DFT results

Q: What does r2SCAN give for orthorhombic YNiGe2 (Cmcm)?
A: The a-axis resistivity at 300 K is 22 μΩ-cm, the ρ (I ∥ b) at 300 K is 42 μΩ-cm and the c-axis resistivity at 300 K is 22 μΩ-cm.

Task: estimate the r2SCAN result for orthorhombic PrNiGa (Pnma).
Answer: a-axis resistivity at 300 K 85 μΩ-cm, ρ (I ∥ b) at 300 K 83 μΩ-cm and c-axis resistivity at 300 K 90 μΩ-cm

Q: What does r2SCAN give for RhIn3 (P42/mnm)?
A: The a-axis resistivity at 300 K is 81 μΩ-cm and the c-axis resistivity at 300 K is 57 μΩ-cm.

Task: estimate the PBEsol with spin–orbit coupling result for rhombohedral In2BiTe (R-3m).
Answer: a-axis resistivity at 300 K 33 μΩ-cm and c-axis resistivity at 300 K 26 μΩ-cm

Task: estimate the r2SCAN result for tetragonal La2IrAu3Ge4 (P4mm).
Answer: a-axis resistivity at 300 K 24 μΩ-cm and c-axis resistivity at 300 K 46 μΩ-cm

Q: What does r2SCAN give for Hf4AlAs (I422)?
A: The a-axis resistivity at 300 K is 39 μΩ-cm and the c-axis resistivity at 300 K is 24 μΩ-cm.

Q: What does PBEsol with spin–orbit coupling give for Ta3Ga2 (P4/mbm)?
A: The a-axis resistivity at 300 K is 28 μΩ-cm and the c-axis resistivity at 300 K is 11 μΩ-cm.

Q: What does PBEsol give for tetragonal BaMn2Ge2 (I4/mmm)?
A: The a-axis resistivity at 300 K is 72 μΩ-cm and the c-axis resistivity at 300 K is 97 μΩ-cm.